MACE-MPA-0 (machine-learned potential) predicts that K5AgO2Te (space group No. 123) has a C44 of 7.38 GPa, a largest normal-mode wavenumber at the simulation cell's Brillouin-zone center of 527.7 cm⁻¹, a Poisson's ratio (Voigt–Reuss–Hill average) of 0.295, a longitudinal sound velocity vl (polycrystalline) of 3.689 km/s, a transverse elastic wave velocity in the polycrystal of 1.988 km/s and an elastic-constant Debye temperature TD of 210.4 K.